Task: estimate the r2SCAN meta-GGA result for a neutral Sr monovacancy (VSr) in SrSi6N8 in Imm2 (strontium chemical potential at its upper limit).
Answer: E_form 8.17 eV

Q: What does r2SCAN meta-GGA give for Mn5LaGe3 in Cmcm?
A: The Vzz at the La nucleus is 6.27 ×10²¹ V/m², the asymmetry parameter of the electric field gradient at La is 0.38, the abs(CQ) for La is 31.2 MHz and the highest nuclear quadrupole resonance frequency of lanthanum is 6.59 MHz.

Q: What does r2SCAN meta-GGA give for Zr2Hf2C in P4mm (periodic 2/2 multilayer)?
A: The density ρ is 9.479 g/cc, the ⟨dNN⟩ is 2.473 Å, the lattice constant a is 4.586 Å, the length of lattice vector c is 9.186 Å, the average distance between Zr and its 2 nearest neighbours is 2.538 Å and the average distance between Hf and its 2 nearest neighbours is 2.515 Å.

Q: What does r2SCAN meta-GGA give for CoNbY in P-62m?
A: The total magnetic moment per atom is 0.04 μB/atom.

Task: estimate the r2SCAN meta-GGA result for the 119Sn Mössbauer spectrum of Sr2Rh4InSn3 in P-4m2.
Answer: mean isomer shift δ with respect to CaSnO3 or SnO2 1.73 mm/s

Task: estimate the r2SCAN meta-GGA result for Sn4InPt3La2 in P-4m2.
Answer: D(EF) with spin-orbit interaction 0.33 per eV per atom

Q: What does r2SCAN meta-GGA give for Pd6Sc5Ca in Cmmm?
A: The E_f is -0.86 eV/atom.

Q: What does HSE06 hybrid DFT give for Cu4Ca4Si3 in Cmcm?
A: The calculated band gap is 0.00 eV.